Formula & Symmetry & Functional & Result \\
\hline
Cu$_{8}$ZrSi$_{3}$S$_{12}$ & P1 & B3LYP & unit cell volume 467.0 Å³; number of formula units Z 1 \\
chalcopyrite CuGaS$_{2}$ & - & r²SCAN & conventional cell volume (16 atoms) 297.5 Å³ \\
ordered Sn$_{0.75}$Ge$_{0.25}$Te & R3m & PET-MAD-S 1.6 (machine-learned potential) & cell volume V (hexagonal axes) 771.5 Å³; number of atoms in the cell 24; volume per atom 32.14 Å³ \\
LiCa$_{2}$Si$_{2}$ & C2/m & r²SCAN & cell volume (Z = 4) 448.6 Å³; volume per atom 22.43 Å³ \\